{"compound": "tetragonal YNiP₂", "space_group": "I4̄m2, No. 119", "method": "r²SCAN", "conventional cell volume [Å³]": 132.6, "number of formula units Z": 2}
{"compound": "orthorhombic Sc₆CuAl₅", "space_group": "Cmmm, No. 65", "method": "r²SCAN", "unit cell volume [Å³]": 454.6, "number of atoms in the cell": 24, "volume per atom [Å³]": 18.94}
{"compound": "trigonal HfInBiSe", "space_group": "P3̄m1, No. 164", "method": "r²SCAN+rVV10", "cell volume V [Å³]": 221.4, "number of atoms in the cell": 8}
{"compound": "orthorhombic CuHf₂O₅", "space_group": "P2₁2₁2₁, No. 19", "method": "r²SCAN", "unit cell volume (Z = 4) [Å³]": 387.2}
{"compound": "orthorhombic KLu₂CuSe₄", "space_group": "Cmcm, No. 63", "method": "r²SCAN+rVV10", "volume of the unit cell (32 atoms) [Å³]": 775.0}
{"compound": "tetragonal SrIrAl₄Si₂", "space_group": "P4/mmm, No. 123", "method": "HSE06", "unit-cell volume (Z = 1) [Å³]": 147.3}
{"compound": "triclinic K₄Cu₂O₃", "space_group": "P1̄, No. 2", "method": "r²SCAN+U", "unit-cell volume (36 atoms) [Å³]": 782.6, "volume per atom [Å³]": 21.74}
{"compound": "beta-PdCu", "method": "r²SCAN", "unit cell volume [Å³]": 26.46, "number of atoms in the cell": 2}
{"compound": "cubic tin monoxide (SnO)", "space_group": "Fm3̄m, No. 225", "method": "rSCAN", "cell volume V [Å³]": 128.7, "number of formula units Z": 4}
{"compound": "MgMnSc2O6", "space_group": "R-3", "method": "r²SCAN+U", "unit cell volume (hexagonal axes) [Å³]": 316.8, "number of atoms in the cell": 30}
{"compound": "rhombohedral boron subphosphide (B₆P)", "space_group": "R3̄m, No. 166", "method": "PET-OMAD-S (machine-learned potential)", "unit cell volume (hexagonal axes, 42 atoms) [Å³]": 364.1}
{"compound": "monoclinic KNaLaAg(BO₃)₂", "space_group": "P2₁/c, No. 14", "method": "r²SCAN", "unit cell volume [Å³]": 656.2, "number of formula units Z": 4}